DFT results

We ran GGA-PBEsol on Lu2Ru3Pt [R-3m] (in the La2Ru3Pt lattice) and found that its density of states N(E) averaged over approximately EF ± 0.2 eV is 0.858 states/eV per atom.

We ran r²SCAN on Co4Al3Si [R3] (+1.8% shear, axes [1-100] and [0001]) and found that its density of states N(E) averaged over approximately EF ± 0.2 eV is 0.756 states/eV per atom, its E(ε) − E(0) is 1.240 meV per atom and its shearing stress is 1.912 GPa.

We ran rVV10 on VCr3B2 [Fmm2] (+1.6% uniaxial strain along [001]) and found that its density of states N(E) averaged over approximately EF ± 0.2 eV is 0.872 states/eV per atom, its E(ε) − E(0) is 3.066 meV per atom and its stress along the uniaxial loading direction (positive for tension) is 6.425 GPa.

When Sc2SnO [P63/mmc] is calculated with OFR2, the density of states N(E) averaged over approximately EF ± 0.2 eV is 0.460 states/eV per atom.

When BaCuZn2Ga [Imm2] is calculated with r²SCAN, the density of states N(E) averaged over approximately EF ± 0.2 eV is 0.446 states/eV per atom, the unscreened plasma energy averaged over polarisation directions is 4.321 eV and the mean ρ0 × λ over crystal directions is 17.63 10⁻¹⁶ Ω m².

When PdPt2AgO6 [Cmmm] is calculated with AM05, the density of states N(E) averaged over approximately EF ± 0.2 eV is 0.373 states/eV per atom.

When TiNi2Si3 [R3m] (at 4.5 GPa) is calculated with LDA, the density of states N(E) averaged over approximately EF ± 0.2 eV is 0.272 states/eV per atom.

When rhombohedral Bi [R-3m] is calculated with r²SCAN (remark: doubtful: the k-mesh, or the interpolation on it, may be too coarse), the density of states N(E) averaged over approximately EF ± 0.2 eV is 0.071 states/eV per atom.

We ran GGA-PBEsol on a (110)-oriented surface of Ti5Ru3 [P4/mmm] (6.5 Å thin film) and found that its density of states N(E) averaged over approximately EF ± 0.2 eV is 0.869 states/eV per atom.

We ran GGA-PBEsol on Pd2In3 [P-3m1] (+2.4% biaxial strain in the (0001) plane) and found that its density of states N(E) averaged over approximately EF ± 0.2 eV is 0.308 states/eV per atom and its avg. in-plane stress (+ = tension) is 3.950 GPa.

When ZrAgSi [P-6m2] is calculated with r2SCAN-L, the density of states N(E) averaged over approximately EF ± 0.2 eV is 0.557 states/eV per atom and the average band velocity magnitude at EF is 2.596 10⁵ m/s.

When CrMo3 [Fm-3m] (at 5 GPa) is calculated with LDA, the density of states N(E) averaged over approximately EF ± 0.2 eV is 0.618 states/eV per atom.

We ran GGA-PBEsol on SrPdCd [P-6m2] and found that its density of states N(E) averaged over approximately EF ± 0.2 eV is 0.444 states/eV per atom, its Voigt–Reuss–Hill shear modulus is 14.15 GPa, its Young's modulus (Voigt–Reuss–Hill average) is 38.68 GPa, its elastic stiffness constant C11 is 89.40 GPa, its elastic stiffness constant C12 is 73.08 GPa and its elastic stiffness constant C13 is 32.36 GPa.

We ran PBEsol+SOC on MgZr2C [R-3m] and found that its density of states N(E) averaged over approximately EF ± 0.2 eV is 0.429 states/eV per atom and its average band velocity magnitude at EF is 3.387 10⁵ m/s.

We ran LDA+SOC on MgLaScCd [F-43m] and found that its density of states N(E) averaged over approximately EF ± 0.2 eV is 1.276 states/eV per atom and its average band velocity magnitude at EF is 2.284 10⁵ m/s.

When TaWN2 [Pmc21] is calculated with GGA-PBEsol, the density of states N(E) averaged over approximately EF ± 0.2 eV is 0.578 states/eV per atom.